Calculated properties

Co8RhIr (P3m1) by SevenNet-0 (machine-learned potential) → volume of the unit cell (10 atoms) 117.1 Å³
CoGeSiTi (Pmn21) by PBEsol → conventional cell volume (8 atoms) 106.1 Å³
SrCo2Sn2 (I4/mmm) by r2SCAN → conventional cell volume 209.3 Å³, number of formula units Z 2, volume per atom 20.93 Å³
RbNaMgZnAs2 (Pmm2) by PBEsol → unit cell volume 150.7 Å³, number of atoms in the cell 6
CaGaIr2Y (Imm2) by PBEsol → unit-cell volume 197.3 Å³, number of formula units Z 2
Hg4MgS3Se2 (F222) by r2SCAN → cell volume 1073 Å³, number of formula units Z 4
O13Si3Sr4Zn3 (P-43n) by r2SCAN → cell volume 758.1 Å³, number of formula units Z 2
BiPTa7 (Pmmn) by r²SCAN+rVV10 → volume of the conventional unit cell 1362 Å³, number of formula units Z 8, volume per atom 18.92 Å³
As2AuCs5 (R-3m) by PBEsol → volume of the conventional unit cell (hexagonal axes, Z = 3) 921.7 Å³
O5SnZn4 (I-4) by PBE → unit cell volume (Z = 2) 275.7 Å³
Ge2SbV (R3m) by LDA → cell volume V (hexagonal axes, 12 atoms) 230.0 Å³, volume per atom 19.16 Å³
GeO2 (Ama2) by HSE06 → unit cell volume (Z = 8) 402.7 Å³, volume per atom 16.78 Å³
Ag4CaSb2 (R-3m) by MS-PBEl → unit cell volume (hexagonal axes, Z = 3) 468.6 Å³
Al2CuLa8 (C2/m) by r2SCAN → unit cell volume (22 atoms) 676.7 Å³
BaCu4LaO8 (Pmmm) by r2SCAN → volume of the unit cell 203.7 Å³, number of atoms in the cell 14
AlCu2GaSSe3 (P1) by PBEsol → volume of the conventional unit cell 164.1 Å³, number of atoms in the cell 8